First-principles data

We ran DFT-PBEsol on Fe8Mn3Si5 (space group Pm-3m) and found that its volume of the unit cell is 166.9 Å³, its number of atoms in the cell is 16 and its volume per atom is 10.43 Å³. When Al3CoPt2 (space group P4/mmm) is calculated with DFT (r2SCAN), the volume of the unit cell is 79.91 Å³, the number of atoms in the cell is 6 and the volume per atom is 13.32 Å³. When CaCd (space group Pnma) is calculated with DFT (r2SCAN), the volume of the unit cell is 238.5 Å³ and the number of formula units Z is 4. We ran DFT-PBEsol on CeNaP2Se6 (space group P21/c) and found that its volume of the unit cell (Z = 4) is 989.6 Å³.